First-principles data

r2SCAN+U gives FeSi2O5(OH) [C2] a density of 3.03 g/cm³ and an energy above competing phases of 23 meV/atom. In experiments on FeSi2O5(OH) (ferripyrophyllite, C2/m), the density is 3.05 g/cm³ (X-ray density from cell). rev-vdW-DF2 predicts that NaNbOCl4 [P1] has a calculated least direct gap of 2.47 eV. r2SCAN predicts that YbSnO3 [R-3] has a net magnetic moment of 0.00 μB per atom. r2SCAN predicts that Mn3Fe5As4 [Pm] has a density of 7.07 g/cm³, an energy above competing phases of 89 meV/atom, a cohesive energy of 3.87 eV/atom and a states at Fermi level of 0.31 per eV per atom. r2SCAN gives CaTlIn [P63mc] a formation energy of -0.48 eV per atom. PBEsol gives ZnO (at 12 GPa) (remark: doubtful) a mean linear thermal expansion coefficient at 300 K of -0.837 10⁻⁶/K. Experiment gives ZnO (hexagonal, P63mc) at ambient pressure a linear thermal expansion coefficient of 4 10⁻⁶/K (single crystal, whisker). WC gives KYS2 [R-3m] (remark: without LO-TO splitting) a highest zone-center phonon frequency of 272 cm⁻¹. HSE06 gives SrZn2Sb2 [P-3m1] a formation energy of -0.60 eV per atom.